DFT results

Y2Ni3TlGe4 (P-4m2) by r2SCAN+rVV10 => unit-cell volume (10 atoms) 171.9 Å³
Bi15SbO24 (P1) by r2SCANh => unit cell volume (Z = 1) 723.6 Å³, volume per atom 18.09 Å³
Hf2Zr4Ga3N3 (P1) by r2SCAN+SOC => unit cell volume 190.7 Å³, number of atoms in the cell 12
CsDyZnO3 (Cmcm) by HSE06 hybrid DFT => unit cell volume 439.0 Å³, number of formula units Z 4, volume per atom 18.29 Å³
Ti2InN (C2/m) by r2SCAN meta-GGA => conventional cell volume 114.8 Å³, number of atoms in the cell 8
HgTi2N2Cl4 (P21/c) by r2SCAN+rVV10 => conventional cell volume 368.6 Å³, number of formula units Z 2, volume per atom 20.48 Å³
IrCo2Ni (I4/mmm) by PET-OMat-S (machine-learned potential) => volume of the unit cell (Z = 2) 94.11 Å³
LiFe2F6 (P2) by r2SCAN+U => unit-cell volume 203.9 Å³, number of atoms in the cell 18, volume per atom 11.33 Å³
BiHg2F5 (Pmc21) by r2SCAN meta-GGA => unit cell volume (16 atoms) 299.2 Å³
Pd2Cd3 (P-3m1) by r2SCAN meta-GGA => volume of the unit cell 98.19 Å³, number of atoms in the cell 5
TaNbRu2 (P4/mmm) by PET-MAD-S 1.6 (machine-learned potential) => volume of the conventional unit cell (4 atoms) 63.65 Å³
HfAl (P-6m2) by r2SCAN meta-GGA => unit-cell volume 38.73 Å³, number of formula units Z 1
In2Te2Se (R-3m) by r2SCAN+rVV10 => conventional cell volume (hexagonal axes) 439.5 Å³, number of atoms in the cell 15
Cd7S4Te3 (R3m) by Stillinger-Weber (force field) => cell volume V (hexagonal axes, Z = 3) 1195 Å³
Zn5(ClO4)(NO3)9 (P1) by r2SCAN+rVV10 => conventional cell volume (46 atoms) 539.1 Å³
Hf2TiCN2 (P-3m1) by GGA-PBE => unit cell volume (Z = 1) 67.89 Å³
Ti3CoPt2Ge3 (R32) by HSEsol => unit cell volume (hexagonal axes, 27 atoms) 382.3 Å³
YNi2Ga (R-3m) by r2SCAN meta-GGA => unit cell volume (hexagonal axes, 12 atoms) 198.6 Å³
Ba8Ir2Au (C2/m) by r2SCAN meta-GGA => unit-cell volume 1061 Å³, number of atoms in the cell 22
Sr2Cu2SiGe (Pmm2) by GGA-PBEsol => cell volume V 134.2 Å³, number of formula units Z 1
Mn3Fe2Ge (P2/c) by r2SCAN meta-GGA => volume of the conventional unit cell (12 atoms) 151.3 Å³
Ta2W3Ti2 (R-3m) by GGA-PBEsol => cell volume V (hexagonal axes) 339.4 Å³, number of formula units Z 3
Cs2CaCl4 (I4/mmm) by r2SCAN0 => unit-cell volume (14 atoms) 499.1 Å³, volume per atom 35.65 Å³
MnFeTe2 (P-3m1) by PET-OMat-S (machine-learned potential) => unit cell volume (Z = 1) 77.48 Å³, volume per atom 19.37 Å³
Ag3TlBi2O6 (C2/m) by r2SCAN meta-GGA => volume of the conventional unit cell 423.6 Å³, number of formula units Z 2
SrLi4P2 (R-3m) by GGA-PBEsol => conventional cell volume (hexagonal axes, Z = 3) 363.7 Å³, volume per atom 17.32 Å³
Au2TlAl3 (R-3m) by r2SCAN meta-GGA => unit cell volume (hexagonal axes, 36 atoms) 754.9 Å³
Mn7Ni8Al5 (P4/mmm) by r2SCAN meta-GGA => unit-cell volume 249.6 Å³, number of formula units Z 1, volume per atom 12.48 Å³
Cs2PdF6 (Fm-3m) by r2SCAN meta-GGA => unit cell volume 733.0 Å³, number of atoms in the cell 36
K3OCl (Pm-3m) by DFT-LDA => cell volume 125.4 Å³, number of atoms in the cell 5
rock-salt ThN (Fm-3m) by r2SCAN meta-GGA => unit-cell volume (Z = 4) 138.1 Å³
LaMo2F11 (Ibam) by r2SCAN+U => unit-cell volume 841.7 Å³, number of atoms in the cell 56